tetragonal ZnFeO₂ in P4/mmm
functional: DFT (LDA)
remark: another spin order may be lower
magnetic moment: 2.74 μB per formula unit

cubic MoO₃ in I23
functional: r2SCAN+U
M_tot: 0.00 μB per formula unit

cubic Y₆Pd₁₆In₇ in Fm3̄m
functional: DFT (r2SCAN)
net magnetic moment: 0.00 μB per formula unit

orthorhombic CrAg₅ in Cmmm
functional: WC
net magnetic moment: 0.00 μB per formula unit